tetragonal Mg2TiO4
functional: DFT (r2SCAN)
volume: 11 A^3/atom

HfPt2Si2 [I4/mmm]
functional: hybrid DFT (HSE06)
heat of formation: -0.9 eV per atom

Ca2MgZn3Ge4 [P-4m2]
functional: DFT (r2SCAN)
electric field gradient V_zz at Ca: 0.99 ×10²¹ V/m²
quadrupole asymmetry parameter for calcium: 0.44
Ca NQCC (absolute value): 0.973 MHz
frequency of the uppermost Ca NQR line: 0.204 MHz
electric field gradient V_zz at Mg: -0.78 ×10²¹ V/m²
quadrupole asymmetry parameter for magnesium: 0.00

Y2Hf2N3 [R-3m]
functional: DFT (r2SCAN)
misfit strain for the best symmetry-preserving match to ZnO(0001): 3.2 %
misfit strain ε on the ZnO(0001) substrate (optimal simple match with symmetry preserved): 3.2 %
lattice mismatch strain with the ZnO(0001) substrate at the best simple match: 3.2 %

SnAu, (110) film, about 15 Å thick
functional: hybrid DFT (HSE06)
average DOS within approximately ±0.2 eV of the Fermi level: 0.367 states/eV per atom

HgMnTeO6 [P312]
functional: r2SCAN+U
volume: 12 A^3/atom

RuGe4P4 [P1]
functional: hybrid DFT (HSE06)
theoretical E_gap: 1.9 eV

Sc6NiP2 [P-62m]
functional: DFT (r2SCAN)
Fermi-level DOS projected onto Sc 3d orbitals (per eV per Sc atom): 0.74
Fermi-level DOS projected onto Ni 3d orbitals (per eV per Ni atom): 0.25
Fermi-level DOS projected onto P 3p orbitals (per eV per P atom): 0.055

G-phase MnAl12
functional: r2SCAN, from the optical spectrum
ħω_p (Drude): 4.44 eV

C8H24N6NiO4 [P-1]
functional: r2SCAN+rVV10
formation energy relative to the convex hull: 228 meV/atom
atomization energy per atom: 4.05 eV per atom
mass per unit volume: 1.61 g cm⁻³

Hg2GeSe4 [I-4]
functional: HSE06+SOC
undoped Seebeck coefficient at 600 K in the density-of-states scattering model: -959 uV/K
undoped Seebeck coefficient at 900 K in the density-of-states scattering model: -635 uV/K

Mg14MnVO16 [P4/mmm]
functional: r2SCAN+U
vib. free energy (50 K): 72 meV/atom
vib. free energy (100 K): 71 meV/atom
vib. free energy (200 K): 67 meV/atom
vib. free energy (298 K): 56 meV/atom
vib. free energy (600 K): -14 meV/atom
vib. free energy (1000 K): -162 meV/atom

Y12Ni6Pd [Im-3]
functional: DFT (r2SCAN)
number of interstitial electrons per formula unit: 1.36

YbCo3P2 [Pmmn]
functional: DFT (r2SCAN)
closest Co–P contact distance: 2.16 Å
closest Yb–P contact distance: 2.77 Å
closest Yb–Co contact distance: 2.81 Å

PbSn2O6 [Pbcn]
functional: hybrid DFT (HSE06)
theoretical smallest direct band-gap energy E_g,dir: 1.85 eV
bandgap calculated with spin–orbit coupling (SOC): 1.87 eV

Ca3Zr3WN8 [R-3m]
functional: DFT (r2SCAN)
G-modulus: 122 GPa
modulus of elasticity: 294 GPa
Poisson's ratio: 0.21
mass per unit volume: 5.64 g cm⁻³
bulk modulus −V(∂P/∂V): 166 GPa
universal anisotropy: 0.23

Tl4ErY3S8 [R-3m]
functional: r2SCAN+rVV10
remark: 4f levels left out
formation energy relative to the convex hull: 0.0 meV/atom
mass per unit volume: 6.11 g cm⁻³
heat of formation with spin-orbit effects included: -1.705 eV per atom

F-43m AlP(100) on F-43m GaP(100), fit 2
functional: r2SCAN+rVV10
shortest interatomic distance across the interface: 2.35 Å
potential energy step across the interfacial dipole layer: -0.01 eV

Ga2UBr6 [P21/c]
functional: r2SCAN+U
n-type DOS effective mass: 13 m_0
effective density of states in the conduction band at 300 K: 1.1e+21 per cm³
energy of the next same-spin conduction band above the lowest conduction band: 0.00 eV
energy of the opposite-spin conduction band minimum above the CBM: 1.03 eV
hole effective mass m_h*: 3.7 m_0
effective hole mass for density of states calculations: 4.6 m_0

Zn2PtO4 [P4322], hole carriers
functional: HSE06+SOC
Seebeck coefficient at 900 K and a carrier concentration of 1e+18 cm⁻³: 812 uV/K
Seebeck coefficient at 900 K and a carrier concentration of 1e+19 cm⁻³: 614 uV/K
Seebeck coefficient at 900 K and a carrier concentration of 1e+20 cm⁻³: 416 uV/K
Seebeck coefficient at 900 K and a carrier concentration of 1e+21 cm⁻³: 220 uV/K

La4Ti3O12 [R-3]
functional: DFT (r2SCAN)
ε(0): 59

Hf5Mn4Zn [P4/mmm]
functional: DFT (r2SCAN)
J_s: 0.37 T
spin polarisation P(E_F): -40 %

Pd7Se4(010) (P21212) on a MgTe2(100) (Pa-3) substrate
functional: r2SCAN+rVV10 with HSE06 band edges
remark: this method failed a lab check: a barrier's change between two metals on one substrate
n-type SBH: 0.87 eV
p-type SBH: 0.87 eV

Sc3Rh7P4 [C2/m]
functional: DFT (r2SCAN)
stiffness coefficient c46: 1.7 GPa